Computed values

[DFT-r2SCAN] UAu2Al in Pnma, orthorhombic, (0 1 0)-oriented surface, top layer UAl, then Au and, on the other side, top layer Au, then Au: mean surface energy = 1.36 J/m², mean tensile surface stress averaged over directions = 0.0 N/m
[rev-vdW-DF2] NbMoSe4 in P-6m2, hexagonal: formation energy = -0.8 eV per atom
[r2SCAN+rVV10] SnO2(100) [P42/mnm]/BaSi2O5(100) [Pnma]: work of separation = 0.346 J/m²
[r2SCAN+U] BaSrMn2O5 in P4/mmm, tetragonal: isochoric specific heat at 298 K = 0.445 J/(g K)
[DFT-r2SCAN] Y3Au2In3 in P-62m, hexagonal: permittivity at 633 nm (ε1) = -8.3, permittivity at 633 nm (ε2) = 15
[DFT-r2SCAN] yttrium oxide in R-3c, rhombohedral, at 600 K: frequency below which heat is carried in 100 nm grains (50%) = 86 cm-1, frequency below which heat is carried in 100 nm grains (90%) = 214 cm-1
[r2SCAN with HSE06 band edges] BeZnGe2As4 in I-42m, tetragonal, V_{As} defect (remark: further charges may be stable): unpaired electrons (charge 0) = 1
[DFT-r2SCAN] Ag3Sn4SiP6 in I-42m: density = 5.42 g/cm³, energy above competing phases = 21 meV/atom, cohesive energy = 3.40 eV/atom
[r2SCAN+SOC] MnPt6Al in P4/mmm, tetragonal: magnetic anisotropy constant = -0.40 MJ/m³, magnetic anisotropy energy = -0.30 meV per magnetic atom, spin magnetisation = 0.46 T
[DFT-r2SCAN] CaCuAl in P-62m, hexagonal: states at the Fermi level = 0.47 per eV per atom
[r2SCAN+U] Ba2CuAlF9 in P21, monoclinic: field gradient Vzz (Cu) = 26.8 ×10²¹ V/m², field gradient's asymmetry (Cu) = 0.73, quadrupole coupling size (Cu) = 142 MHz, highest NQR line (Cu) = 77.3 MHz, field gradient Vzz (Al) = -0.99 ×10²¹ V/m², field gradient's asymmetry (Al) = 0.61
[r2SCAN+rVV10] Sc5S7 in C2/m, monoclinic: width of the hyperbolic range of photon energy = 0.44 eV, chroma C* = 11, lightness L* = 56, redness a* = 0.00, yellowness b* = -11, least plasma energy over polarisations = 0.91 eV